First-principles data

MgCd3Te4 (P-43m), Mg vacancy, in the growth that favours it most
functional: r2SCAN+rVV10 with HSE06 band edges
remark: further charges may be stable
formation energy for EF in the middle of the band gap: 1.25 eV

CaMg₃(CO₃)₄ (R32), Mn at the Mg position (Mn_{Mg}), in the growth environment that most promotes this defect
functional: r2SCAN with HSE06 band edges
formation energy for EF in the middle of the band gap: 0.02 eV

TlHCO2 (Pnna), O vacancy, in equilibrium with the phases into which the crystal would decompose
functional: r2SCAN with HSE06 band edges
formation energy for EF in the middle of the band gap: 2.68 eV

α-MoTe₂, vacant Mo site (Va_{Mo}), in the growth environment that most promotes this defect
functional: r2SCAN+rVV10 with HSE06 band edges
formation energy for EF in the middle of the band gap: 2.93 eV

RbYO₂ (R3̄m), Zr at the Y position (Zr_{Y}), in the growth environment that most promotes this defect
functional: r2SCAN with HSE06 band edges
remark: further charges may be stable
formation energy for EF in the middle of the band gap: -0.77 eV

wurtzite-stannite Cu₂ZnSiSe₄, N at the Se position (N_{Se}), 2a site (0, 0.68, 0.35), most favorable growth conditions for the defect
functional: r2SCAN with HSE06 band edges
remark: further charges may be stable
formation energy for EF in the middle of the band gap: 2.27 eV

GeSeS (P2₁/c), interstitial S (Sᵢ), in the growth environment that most promotes this defect
functional: r2SCAN+rVV10 with HSE06 band edges
formation energy for EF in the middle of the band gap: 0.75 eV

Bi₁₂SiO₂₀ (I23), F at the O position (F_{O}), 8c site (0.2, 0.2, 0.2), most favorable growth conditions for this defect
functional: r2SCAN with HSE06 band edges
remark: further charges may be stable
formation energy for EF in the middle of the band gap: -0.08 eV